Simulation summary

[r2SCAN+D3(BJ)] β-gallium selenide (P6₃/mmc), nanosheet, layer count 2: cleavage energy = 0.26 J/m²
[PBE+D3(BJ)] InS (P63/mmc), sheet, 1 layer: cleavage energy = 0.29 J/m²
[PET-OMAD-S+D3(BJ) (machine-learned potential)] TiSn₂S₆ (C2/m), nanosheet, 1 layer thick: cleavage energy = 0.57 J/m²
[rev-vdW-DF2] WMoO6 (Pm), sheet, 1 layer: cleavage energy = 0.30 J/m²
[PBE+D3(BJ)] BiSbSeTe₂ (R3m), nanosheet, layer count 2: cleavage energy = 0.50 J/m²
[PBE+D3(BJ)] Mn₂VSbTe₅ (P3m1), nanosheet, layer count 2: cleavage energy = 0.66 J/m²
[DFT (LDA)] NbWN₂Cl₂ (Cm), nanosheet, 1 layer thick: cleavage energy = 0.41 J/m²
[PET-OMAD-S+D3(BJ) (machine-learned potential)] HfZrSe4 (P21/m), sheet, 1 layer: cleavage energy = 0.73 J/m²
[PBE+D3(BJ)] As2Se3 (P21/c), sheet, 1 layer: cleavage energy = 0.43 J/m²
[rev-vdW-DF2] SnGePCl (Pmn2₁), nanosheet, 1 layer thick: cleavage energy = 0.28 J/m²
[DFT (LDA)] carbon (C) (R3̄m), nanosheet, layer count 2: cleavage energy = 0.13 J/m²
[PBE+D3(BJ)] TiSnS₄ (C2/m), nanosheet, layer count 2: cleavage energy = 0.41 J/m²
[PBE+D3(BJ)] Bi2Te3 (R-3m), sheet, 1 layer: cleavage energy = 0.46 J/m²
[PBE+D3(BJ)] NbSSe (R3m), nanosheet, 1 layer thick: cleavage energy = 0.56 J/m²
[PBE+D3(BJ)] InGaSeTe (R3m), nanosheet, layer count 3: cleavage energy = 0.34 J/m²
[SevenNet-l3i5+D3(BJ) (machine-learned potential)] Sb₂Se₂Te (R3̄m), nanosheet, layer count 2: cleavage energy = 0.43 J/m²
[PBE+D3(BJ)] AuBiAsCl (R3m), sheet, 3 layers: cleavage energy = 0.57 J/m²
[rev-vdW-DF2] 2H-tungsten ditelluride, nanosheet, layer count 4: cleavage energy = 0.38 J/m²
[PET-OMAD-S+D3(BJ) (machine-learned potential)] WSSe (P3̄m1), nanosheet, layer count 5: cleavage energy = 0.95 J/m²
[SevenNet-0+D3(BJ) (machine-learned potential)] LaYO₂I₂ (Imma), nanosheet, 1 layer thick: cleavage energy = 0.36 J/m²
[r2SCAN+D3(BJ)-ATM] TiSnS₂Se₂ (Pm), nanosheet, layer count 3 (remark: doubtful): cleavage energy = 0.27 J/m²
[SevenNet-l3i5+D3(BJ) (machine-learned potential)] ScSbSe₂Te (R3m), nanosheet, layer count 2: cleavage energy = 0.41 J/m²
[PBE+D3(BJ)] Hf₂ZrS₄Te₂ (C2/m), nanosheet, 1 layer thick: cleavage energy = 0.38 J/m²
[rVV10] H2CrO2 (Cmc21), sheet, 2 layers (remark: not the ground state): cleavage energy = 0.87 J/m²
[rev-vdW-DF2] boron nitride (BN) (P6̄m2), nanosheet, layer count 3: cleavage energy = 0.40 J/m²
[MACE-MPA-0+D3(BJ) (machine-learned potential)] MgSn3O4 (Pmm2), sheet, 1 layer: cleavage energy = 0.57 J/m²
[SevenNet-0+D3(BJ) (machine-learned potential)] indium monotelluride (InTe) (P6̄m2), nanosheet, 1 layer thick: cleavage energy = 0.33 J/m²
[MACE-MPA-0+D3(BJ) (machine-learned potential)] InGaS2 (P-3m1), sheet, 1 layer: cleavage energy = 0.33 J/m²
[PBE+D3(BJ)] ordered In₀.₅Ga₀.₅Se (R3m), nanosheet, layer count 2: cleavage energy = 0.33 J/m²
[PET-OMat-S+D3(BJ) (machine-learned potential)] BiSbSe2Te (R3m), sheet, 1 layer: cleavage energy = 0.37 J/m²
[PBE+D3(BJ)] Nb₂WMoS₈ (Cm), nanosheet, 1 layer thick: cleavage energy = 0.59 J/m²
[PET-OMAD-S+D3(BJ) (machine-learned potential)] ordered GaTe₀.₅Se₀.₅ (P3̄m1), nanosheet, layer count 3: cleavage energy = 0.50 J/m²